Calculated properties

When Ag₄Co₃IrO₈ (R3̄m, No. 166) (temperature: 300, grain: 50) is calculated with Boltzmann equation in PET-MAD, on a structure that the potential relaxed and DFT didn't, the fraction of the scattering of heat-carrying phonons arising from four-phonon (4ph) processes at 300 K in a Boltzmann transport calculation with a machine learning interatomic potential (MLIP) is 16.4 %, the mean free path above which phonons carry half of the heat at 300 K (Boltzmann transport, machine-learned potential) is 57.3 nm, the κL along a at 300 K (MLIP, BTE) is 25.69 W/m·K, the κL along b at 300 K (BTE, MLIP) is 25.69 W/m·K, the lattice contribution to the c-axis thermal conductivity at 300 K from Boltzmann transport theory with a machine learning potential (MLP) is 21.51 W/m·K and the average lattice thermal conductivity at 300 K for a grain size of 50 nm (BTE, machine-learning potential) is 11.38 W/m·K.